Computed values

| compound | space group | case | theory | remark | result |
|---|---|---|---|---|---|
| Ta2Pt3S8 (tantalum platinum sulfide) | No. 55 | - | r2SCAN meta-GGA | - | n(Pt 5d) per atom summed over filled states 8.5; band center ε_5d − E_VBM of occupied Pt states -3.42 eV; n(Ta 5d) per atom summed over filled states 3.7; n(S 3p) per atom summed over filled states 4.4; band center ε_3p − E_VBM of occupied S states -3.35 eV |
| La2AuGe3 (lanthanum gold germanide) | No. 12 | - | r2SCAN meta-GGA | - | perceptual lightness L* 74; CIELAB a* 2; b* -1; chroma in the CIE L*a*b* colour space 2 |
| C7H7NO3S | No. 2 | - | r2SCAN+rVV10 | - | E_form -0.1 eV per atom |
| Sr2VF6 (strontium vanadium fluoride) | No. 14 | - | r2SCAN+U | - | energy above hull (E_hull) 67 meV atom⁻¹; theoretical density 4.17 g/cm3 |
| skutterudite IrP3 | Im-3 | - | r2SCAN meta-GGA | without LO-TO splitting | top zone-centre optical mode 496 cm-1 |
| CaNi2O4 (calcium nickel oxide) | No. 141 | - | r2SCAN+U | - | E_VBM − E_VBM(opposite spin) 0.70 eV; opposite-spin conduction band edge above the CBM 1.55 eV |
| FrLuSe2 (francium lutetium selenide) | No. 166 | -0.8% biaxial strain in the (10-10) plane | PET-MAD-S 1.6 (machine-learned potential) | - | V/N 32 Å^3/atom |
| K2Cu3As4O12 | No. 12 | - | r2SCAN+U | - | paramagnetic Curie–Weiss temperature -41 K |